DFT results

Within r²SCAN, tetragonal Ti₂SiGeO₈ (space group I-4m2) (using the Sn₂SiGeO₈ cell parameters) is found to have a mean high-frequency relative permittivity of 5.798, a static refractive index n(0) averaged over directions of 2.408 and a birefringence Δn (ne − no) of 0.016.
Within r²SCAN, orthorhombic Zn₃In (space group Cmcm) is found to have a width of the energy range where the principal components of Re ε differ in sign of 0.00 eV and an average interband ε₂ between 800 and 2500 nm of 62.
rhombohedral Zn₃BeS₄ (space group R3m) was studied in r²SCAN, where its conduction-band Fröhlich electron–phonon coupling constant equals 0.564, its Eb (electron polaron) equals 27 meV, its m*_pol (electron) equals 0.25 mₑ, its hole polaron coupling constant (Froehlich alpha) equals 1.02, its binding energy of the hole polaron equals 50 meV and its polaron mass for holes equals 0.87 mₑ.
tetragonal Mg₅Pd₄Co (space group P4/mmm) was studied in HSE (remark: doubtful: it includes the strain energy of another functional's geometry), where its E_f equals -0.62 eV/atom.
Within r²SCAN, Nb2V3Fe (space group P63/mmc) is found to have a total magnetic moment per atom of 0.14 μB/atom.
Within HSE12, the (110) surface of Rb3TaSe2Po2 (space group Fmm2) (8.5 Å film) is found to have a computed band gap Eg of 2.64 eV.
tetragonal YScZn (space group I4mm) was studied in r²SCAN, where its ωp equals 2.42 eV, its r.m.s. Fermi speed equals 2.48 ×10⁵ m/s, its resistivity–mean free path product (ρλ) equals 22.3 ×10⁻¹⁶ Ω m², its minimum plasma energy ħω_p equals 2.01 eV, its maximum Drude plasma frequency equals 2.59 eV and its ρ × λ (best axis) equals 19.9 ×10⁻¹⁶ Ω m².
BaSr3Ga (space group C2/m) was studied in r²SCAN, where its total magnetic moment per atom equals 0.00 μB/atom.
Within PET-OMat-S (machine-learned potential), Hf2ZrNbN4 (space group P4mm) is found to have a V/N of 11.7 Å^3/atom.
a-Al–Mg–O–N (33.3 at.% Al, 14.3 at.% Mg, 28.8 at.% O and 23.6 at.% N) was studied in r²SCAN (remark: a learned potential made the glass), where its DC dielectric constant equals 9.998.
1T-NbSe2 (space group P-3m1) (+1.8% shear strain between [11-20] and [0001]) was studied in vdW-DF-C09, where its electronic DOS in a window of about ±0.2 eV centered on the Fermi energy equals 0.578 states/eV per atom, its mean magnitude of the group velocity on the Fermi surface equals 4.826 10⁵ m/s, its strain energy equals 0.452 meV per atom and its σ_shear equals 0.411 GPa.
orthorhombic NiSi₂ (space group Pnnm) was studied in GGA-PBEsol, where its E_f equals -0.31 eV/atom. In experiments on NiSi2 (Fm-3m), the formation enthalpy is -85.8 kJ/mol, or -0.296 eV/atom.
Within r²SCAN, tetragonal SrGa₂Al₂ (space group P4/nmm) is found to have an E_f of -0.41 eV/atom.
Within HSE, Mn on Zn's site in BaZn3V2O8(OH)2 (space group R-3m) (remark: By its imaginary polar vibration the perfect crystal would distort at 0 K, and these numbers are for the undistorted form) is found to have a (2+/+) defect level above the top of the valence band of 1.35 eV, a (2+/+) defect level below the bottom of the conduction band of 3.31 eV, a (+/0) defect level above the top of the valence band of 2.42 eV, a (+/0) defect level below the bottom of the conduction band of 2.24 eV, a (0/−) defect level above the top of the valence band of 4.15 eV and a (0/−) defect level below the bottom of the conduction band of 0.51 eV.
Within GGA-PBEsol, Eu6STe5 (space group C2/m) is found to have a V/N of 30.9 Å^3/atom.
Within r²SCAN+rVV10, orthorhombic La₅RhGa₂ (space group Pbam) is found to have a total magnetic moment per atom of 0.00 μB/atom.
monoclinic Rb₂SrP₂O₆ (space group C2/m) was studied in r²SCAN, where its E(VB) − E(VB−1) equals 0.57 eV.
Within r²SCAN+rVV10, CsSeH (space group P21/m) is found to have an energy above the convex hull of 23 meV per atom, a cohesive energy Ec of 2.81 eV/atom and a density of 4.16 g/cc.
monoclinic Cu(NH₃)₂CO₃ (space group P2₁/c) was studied in r²SCAN+rVV10, where its K0 equals 30 GPa.
tetragonal AgGaSiS₄ (space group I-4) was studied in r²SCAN, where its V/N equals 22.1 Å^3/atom.
BaRh(SO4)2 (space group P-1) was studied in r²SCAN, where its Vzz(S) equals -1.75 ×10²¹ V/m², its EFG asymmetry (S) equals 0.55, its magnitude of e²qQ/h at the S site equals 2.94 MHz and its position of the highest-frequency peak in the sulfur NQR spectrum equals 1.55 MHz.
rhombohedral RbIn₃Cr₂O₈(OH)₆ (space group R-3m) was studied in r²SCAN, where its static εr equals 6.9.
Within r²SCAN+rVV10, Rb2Sn2Te3 (space group C2/c) is found to have an E_f of -0.70 eV/atom.
Within r²SCAN, triclinic C₁₇H₁₉IrOS (space group P-1) is found to have a r²SCAN energy gap without spin-orbit interaction of 2.06 eV.